Computed values

With r²SCAN+rVV10, we obtain for (H3O)SbF6 (I2_13) an average electron effective mass of 0.81 m_0.
With HSE06 hybrid DFT, we obtain for C4H4CdN4O6 (P2_1/c) a calculated single-layer band gap of 3.96 eV.